Within PET-OMat-S (machine-learned potential), orthorhombic Ta3B4 in Immm is found to have a unit cell volume (14 atoms) of 145.9 Å³ and a volume per atom of 10.42 Å³.
hexagonal BN in P-6m2 was studied in r2SCAN+rVV10, where its unit-cell volume equals 35.24 Å³, its number of atoms in the cell equals 4 and its volume per atom equals 8.810 Å³.